Q: What does DD-RSH-CAM give for the point defect Li_Sr in Sr3Ga3SbSi2O14 [No. 150] (remark: further charges may be stable)?
A: The (0/−1) acceptor level above the valence band is 2.85 eV and the (0/−1) acceptor level below the conduction band is 4.74 eV.